Calculated properties

When CrTaO₄ (space group P2/c, monoclinic) is calculated with DFT-HSE06, the sizes of the largest moments within atomic spheres (Cr) is 2.47 μB.

We ran DFT-HSE06 on Bi13O20 (space group I23) and found that its sizes of the largest moments within atomic spheres (O) is 0.20 μB.

When Ba₂YMoO₆ (space group C2/m, monoclinic) is calculated with DFT-HSE06, the sizes of the largest moments within atomic spheres (Mo) is 0.49 μB.

When SrTi₁₁O₂₀ (space group P1̄, triclinic) is calculated with DFT-HSE06, the sizes of the largest moments within atomic spheres (Ti) is 0.64 μB.

We ran DFT-HSE06 on NiV(PO₄)₂ (space group P2₁/m, monoclinic) and found that its sizes of the largest moments within atomic spheres (Ni) is 1.72 μB and its sizes of the largest moments within atomic spheres (V) is 0.78 μB.

When Ra₂HgF₈ (space group Immm, orthorhombic) is calculated with DFT-HSE06, the sizes of the largest moments within atomic spheres (F) is 0.20 μB and the sizes of the largest moments within atomic spheres (Hg) is 0.15 μB.

We ran DFT-HSE06 on LiNiF4 (space group C2/m) and found that its sizes of the largest moments within atomic spheres (Ni) is 0.88 μB.

We ran DFT-HSE06 on NiSiO3 (space group C2/c) and found that its sizes of the largest moments within atomic spheres (Ni) is 1.74 μB and its sizes of the largest moments within atomic spheres (O) is 0.10 μB.